{"formula": "tetragonal BaIn5Pd", "sg": "P4/mmm, no. 123", "xc": "r²SCAN", "unscreened Drude plasma energy [eV]": 5.27, "minimum Drude plasma frequency over polarization directions [eV]": 4.62, "first (lowest) plasmon energy [eV]": 11.25, "−ε1/ε2 at 633 nm": 0.91, "solar energy absorption of an opaque layer [%]": 28, "visible light transmission (VLT) through a 10 nm film [%]": 24}